Calculated properties

According to PBEsol, NiSbO2 (space group C222_1) has a unit cell volume (16 atoms) of 212.8 Å³ and a volume per atom of 13.30 Å³.